Simulation summary

C8H8Br4 (P21/c)
functional: r2SCAN+rVV10
electron band mass: 5.10 m_0

CsAtCl2 (R-3m)
functional: r2SCAN+rVV10
ΔE_hull: 0.0 meV per atom
crystal density: 4.85 g/cm³
spin-orbit-corrected formation energy per atom: -1.434 eV atom⁻¹

ScRuAuZn (Pmmm)
functional: r²SCAN
ħω_p (intraband, unscreened): 3.55 eV
smallest eigenvalue of the unscreened plasma frequency tensor: 3.03 eV
lowest plasmon energy ħω_pl: 13.41 eV
quasi-static Q_LSPR (−ε1/ε2) at 633 nm: 0.13
solar absorptance of an opaque sample: 41 %
visible transmittance T_vis at a film thickness of 10 nm: 21 %

defect chalcopyrite zinc gallium telluride
functional: HSE06 + SOC
Seebeck coefficient Sa of the undoped material at 900 K: -163 μV/K
Seebeck tensor component Scc at 900 K without doping: -107 μV/K

In4AlP4Sb (Imm2)
functional: PBEsol
remark: doubtful: the gap is so narrow that the bands may be inverted
hole effective mass mh* harmonically averaged over directions: 0.106 m_0

C12H8Br2CuN2O5 (P-1)
functional: r2SCAN+rVV10
mean atoms-in-molecules (AIM) basin volume for N: 12.3 Å^3
mean atoms-in-molecules (AIM) basin volume for H: 4.7 Å^3
mean atoms-in-molecules (AIM) basin volume for Cu: 10.7 Å^3
mean atoms-in-molecules (AIM) basin volume for C: 9.0 Å^3
mean atoms-in-molecules (AIM) basin volume for O: 17.0 Å^3
mean atoms-in-molecules (AIM) basin volume for Br: 32.7 Å^3

Ti3Mo2Pt (P4/mmm), at 6 GPa
functional: PET-OMat-S (machine-learned potential)
mean atomic volume: 15.3 Å3/atom

Zr5ZnSb2 (I4/mcm)
functional: r²SCAN
zinc electric field gradient (Vzz): 4.15 ×10²¹ V/m²
asymmetry parameter η of the Zn EFG tensor: 0.00
Zn quadrupolar coupling constant CQ (absolute value): 12.2 MHz
max. NQR freq. (Zn): 3.67 MHz
antimony electric field gradient (Vzz): 12.1 ×10²¹ V/m²
asymmetry parameter η of the Sb EFG tensor: 0.93

double perovskite strontium yttrium tantalate, p-type transport
functional: HSE06 + SOC
remark: The holes are so heavy that they may hop rather than move in bands, which the calculation assumes
300 K Seebeck coefficient when doped to 1e+18 carriers per cubic centimeter: 809 μV/K
300 K Seebeck coefficient when doped to 1e+19 carriers per cubic centimeter: 611 μV/K
300 K Seebeck coefficient when doped to 1e+20 carriers per cubic centimeter: 412 μV/K
300 K Seebeck coefficient when doped to 1e+21 carriers per cubic centimeter: 213 μV/K

Ni2ZrSnO6 (R3)
functional: r2SCAN+U
G-modulus: 85.2 GPa
E: 222 GPa
Poisson's ratio σ: 0.31
crystal density: 6.27 g/cm³
modulus of hydrostatic compression: 190 GPa
elastic anisotropy (universal index): 0.09

ZnCdSb2P2 (Pm), superlattice period 1 + 1
functional: PBEsol
mean atomic volume: 21.2 Å3/atom

cubic FeS2 (100)/tetragonal Cu2CdSnS4 (001) stack
functional: r2SCAN+rVV10 with HSE06 band edges
valence-band edge of FeS2 above that of Cu2CdSnS4: -0.624 eV
conduction-band edge of FeS2 above that of Cu2CdSnS4: 0.545 eV

PbBi6O4(PO4)4 (P-1)
functional: HSE06
calculated Eg^dir: 4.84 eV
calculated E_gap with SO coupling: 4.15 eV
calculated minimum direct band gap with spin-orbit coupling: 4.25 eV

V2Co3Pt4 (C2/m)
functional: r²SCAN
formation energy: -0.35 eV atom⁻¹

Sn2NiF6 (P-3), AFM, alternating (0001) planes
functional: B3LYP
calculated electronic band gap: 4.83 eV

Sc4AlSnN (Cmcm)
functional: r²SCAN
number of 5p electrons per tin atom in filled states: 3.4
occupied Sn 5p band center relative to the Fermi level: -2.24 eV
number of 2p electrons per nitrogen atom in filled states: 4.2
occupied N 2p band center relative to the Fermi level: -4.45 eV